DFT results

With HSE, we obtain for CePa₂O₇ [Immm, no. 71] a net spin moment of 0.00 μB per atom.
With LDA+U, we obtain for CoNb₂O₆ [C2/m, no. 12] a net spin moment of 0.33 μB per atom.